Computed values

2H-SiC, V_Si by DFT-HSE06 -> transition level above valence band (-2/-3) 2.56 eV, transition level below conduction band (-2/-3) 0.61 eV, transition level above valence band (-3/-4) 3.04 eV, transition level below conduction band (-3/-4) 0.12 eV
rutile SnO2 in P4_2/mnm, Nb_Sn by r²SCAN with HSE06 band edges (remark: further charges may be stable) -> transition level above valence band (+1/0) 2.65 eV
Sr2ZnP2 in Cmc2_1, Zn_P, site 4a at 0 0.17 0.72 by DFT-HSE06 (remark: further charges may be stable) -> transition level above valence band (+3/+1) 0.28 eV, transition level below conduction band (+3/+1) 1.27 eV, transition level above valence band (+1/0) 0.65 eV, transition level below conduction band (+1/0) 0.90 eV, transition level above valence band (0/-1) 0.99 eV, transition level below conduction band (0/-1) 0.56 eV
AgCuGa2Se4 in I-4, V_Se by DFT-HSE06 -> transition level above valence band (+2/0) 0.37 eV, transition level below conduction band (+2/0) 0.94 eV, transition level above valence band (0/-1) 1.27 eV, transition level below conduction band (0/-1) 0.04 eV
HfZrO4 in Pc, La on Hf's site, an ordered alloy by DFT-r2SCAN -> transition level above valence band (0/-1) 0.15 eV
CuAu-ordered GaAs0.5P0.5, Si_Ga by r²SCAN with HSE06 band edges -> transition level above valence band (+1/0) 1.86 eV, transition level below conduction band (+1/0) 0.03 eV
pseudocubic Si3P4 in P-43m, P_Si by DFT-HSE06 (remark: further charges may be stable) -> transition level above valence band (+1/0) 0.97 eV, transition level below conduction band (+1/0) 0.04 eV
BaGe2O5 in Cmce, interstitial H by r²SCAN with HSE06 band edges (remark: further charges may be stable) -> transition level above valence band (+1/-1) 3.88 eV, transition level below conduction band (+1/-1) 0.03 eV
HgZn2Se3 in Cc, La_Hg by DFT-HSE06 -> transition level above valence band (+1/0) 1.44 eV, transition level below conduction band (+1/0) 0.00 eV
GaTeCl in Pnnm, H_i by DD-RSH-CAM -> transition level above valence band (+1/-1) 2.23 eV, transition level below conduction band (+1/-1) 1.37 eV
C12H18Al2Cl6S2 in C2/c, V_H, site 8f at 0.05 0.51 0.22 by r²SCAN+rVV10 with HSE06 band edges -> transition level above valence band (+1/0) 0.10 eV, transition level below conduction band (+1/0) 5.10 eV, transition level above valence band (0/-1) 4.36 eV, transition level below conduction band (0/-1) 0.83 eV
monoclinic ZrO2 in P21/c, C on O's site next to Nb on Zr's site by PBE0 -> transition level above valence band (+3/-1) 3.10 eV, transition level above valence band (-1/-2) 5.19 eV
Y2MoO3(SeO3)3 in P-1, Cl_O, site 2i at 0.21 0.17 0.95 by DFT-HSE06 -> transition level above valence band (+1/0) 2.36 eV, transition level below conduction band (+1/0) 1.83 eV
cubic Y2O3 in Ia-3, H_i by PBE0 -> transition level above valence band (+1/-1) 3.87 eV
wurtzite MgSe, As_Se by DFT-HSE06 (remark: further charges may be stable) -> transition level above valence band (+3/+1) 0.51 eV, transition level below conduction band (+3/+1) 3.18 eV, transition level above valence band (+1/0) 0.94 eV, transition level below conduction band (+1/0) 2.75 eV, transition level above valence band (0/-1) 1.56 eV, transition level below conduction band (0/-1) 2.13 eV
zinc-blende BN, C_B-C_B pair by PBE0 (remark: some electrons of C_B–C_B(-4) may be the host's own; C_B–C_B(-4) may not be converged) -> transition level above valence band (0/-4) 5.93 eV